Computed values

triclinic C30H22N4O8 (P-1, #2) was studied in r²SCAN+rVV10, where its volume equals 9.2 Å³ per atom.